At the PBEsol+D3(BJ) level, ordered Ga0.5Al0.5Sb (P-4m2) (at 6 GPa) shows a computed band gap Eg of 0.7 eV.